First-principles data

Within r2SCAN meta-GGA, AgScSnS4 [Imma, orthorhombic] is found to have an εs of 14.9. Within r²SCAN + spin-orbit coupling, VNi15In4 [P4/mmm, tetragonal] is found to have a net spin magnetization of 0.13 T. CaAl2As2O7 (10-11) [R32, rhombohedral] was studied in r2SCAN meta-GGA, where its surface energy σ equals 0.81 J/m². Within r2SCAN meta-GGA, CaLaIr2Zn [Imm2, orthorhombic] is found to have a mean atoms-in-molecules (AIM) charge on Ca of 1.34 e, a mean atoms-in-molecules (AIM) charge on La of 1.42 e, a mean atoms-in-molecules (AIM) charge on Ir of -1.42 e and a mean atoms-in-molecules (AIM) charge on Zn of 0.06 e. Within r2SCAN meta-GGA, Li2ScNpS4 [P2/m, monoclinic] is found to have a scandium site moment of 0.05 μB and a neptunium site moment of 3.56 μB. HgBeTe2 [Pmc2_1, orthorhombic] was studied in r2SCAN meta-GGA, where its powder d_eff equals 57.8 pm/V, its largest second-harmonic generation d coefficient for all-parallel polarisations equals 113 pm/V and its Miller's delta equals 0.102 pm/V. Within r²SCAN+rVV10 with HSE06 band edges, orthorhombic TiSi (110)/cubic GeTe (110) (remark: this method failed a lab check: a barrier's change between two metals on one substrate) is found to have an electron injection barrier of 0.26 eV and a hole injection barrier of 0.02 eV. Ca3(TeO3)2Br2 [C2/m, monoclinic] was studied in r²SCAN+rVV10, where its volume equals 20.3 Å³/atom.